DFT results

Within DFT (r2SCAN), cubic NdNi4Cd (F-43m, No. 216) is found to have a 11 component of the elastic stiffness tensor in Voigt notation of 200 GPa, a 12 component of the elastic stiffness tensor in Voigt notation of 104 GPa and a 44 component of the elastic stiffness tensor in Voigt notation of 64.9 GPa. Ti6Ir5Zn (C2/m) was studied in DFT (r2SCAN), where its bulk resistivity times mean free path along the axis where the product is largest equals 38.8 ×10⁻¹⁶ Ω m². Mg$_2$OSe (Pmmn, No. 59) was studied in DFT (r2SCAN), where its high-frequency dielectric constant ε$_∞$ equals 4.68, its lattice contribution to the permittivity ε$_{latt}$ equals 9.42, its real part of the refractive index equals 2.16, its double refraction equals 0.113, its electronic zero-frequency reflectivity R(0) equals 0.135 and its electronic polarizability equals 7.93 Å³ per formula unit. Within r2SCAN with HSE06 band edges, Li on Ca's site in Ca3Al3NbSi2O14 (P321) is found to have an acceptor ionization energy (0/−1) of 1.83 eV and a (0/−1) thermodynamic transition level below the conduction band edge of 3.76 eV. Within r2SCAN+rVV10 with HSE06 band edges, 1L MoSSe (Se side down)/Ru(11$\bar{2}$0) (remark: this method failed a lab check: a barrier's change between two contacts, against spectra) is found to have a Schottky barrier Φ$_n$ of 1.04 eV and a Schottky barrier Φ$_p$ of 0.908 eV. NaIn (Fd$\bar{3}$m, No. 227) was studied in DFT (r2SCAN), where its imaginary part of the dielectric constant due to interband transitions at 0.5 eV equals 28, its imaginary part of the dielectric constant due to interband transitions at 0.75 eV equals 26, its imaginary part of the dielectric constant due to interband transitions at 1 eV equals 27, its imaginary part of the dielectric constant due to interband transitions at 1.25 eV equals 25, its imaginary part of the dielectric constant due to interband transitions at 1.5 eV equals 28 and its imaginary part of the dielectric constant due to interband transitions at 2 eV equals 61. Within DFT (r2SCAN), Pd$_8$InSn$_2$ (C2/m, No. 12) is found to have a reflectivity at 450 nm of 51 %, a reflectivity at 550 nm of 54 %, a reflectivity at 633 nm of 57 % and a reflectivity at 650 nm of 58 %. Within DFT (r2SCAN), IrCu$_3$ (P4/nmm, No. 129) is found to have an imaginary part of the dielectric constant due to interband transitions at 0.5 eV of 78, an imaginary part of the dielectric constant due to interband transitions at 0.75 eV of 60, an imaginary part of the dielectric constant due to interband transitions at 1 eV of 56, an imaginary part of the dielectric constant due to interband transitions at 1.25 eV of 55, an imaginary part of the dielectric constant due to interband transitions at 1.5 eV of 37 and an imaginary part of the dielectric constant due to interband transitions at 2 eV of 25. the Pd$_{15}$P$_2$ (11$\bar{2}$3) surface (R$\bar{3}$, No. 148) was studied in DFT (r2SCAN), where its γ$_{surf}$ equals 1.53 J m⁻². Within DFT (r2SCAN), YMg2Ag2 (I4/mmm) is found to have an ε$_1$ at 633 nm of -8.9 and an ε″(633 nm) of 11. Within DFT (r2SCAN), CuSi$_2$P$_3$ (Imm2, No. 44) ((100) biaxial strain, ε = -2%) is found to have a frequency of the lowest Γ-point optical mode (negative values denote imaginary frequencies) of 88.94 cm^-1, a directionally averaged lattice thermal conductivity κ$_L$ at 300 K of 35.13 W m⁻¹ K⁻¹ and an isotropic average of the lattice thermal conductivity tensor at 300 K in the absence of isotopic disorder of 35.77 W m⁻¹ K⁻¹. tetragonal Ti4IrBi2 (I4/mcm, No. 140) was studied in DFT (r2SCAN), where its V$_{zz}$(Ti) equals 3.20 ×10²¹ V/m², its Ti quadrupolar asymmetry parameter η$_Q$ equals 0.35, its Ti NQCC (absolute value) equals 19.1 MHz, its highest zero-field quadrupole resonance frequency of the Ti nuclei equals 4.05 MHz and its V$_{zz}$(Bi) equals 23.0 ×10²¹ V/m².